DFT results

C₁₆H₂₈N₆O₁₈P₄Zn₂ in P-1, No. 2 was studied in r²SCAN+rVV10, where its elastic modulus c24 equals 12.1 GPa, its elastic modulus c25 equals -0.1 GPa, its elastic modulus c26 equals -5.6 GPa, its elastic modulus c34 equals 16.2 GPa, its elastic modulus c35 equals -3.1 GPa and its elastic modulus c36 equals -2.1 GPa.

Within r²SCAN+rVV10, CuYTe₂ in P2/m, No. 10 is found to have an elastic modulus c44 of 30.9 GPa, an elastic modulus c55 of 11.0 GPa, an elastic modulus c66 of 25.1 GPa, an elastic modulus c15 of 6.3 GPa, an elastic modulus c25 of 3.9 GPa and an elastic modulus c35 of -4.7 GPa.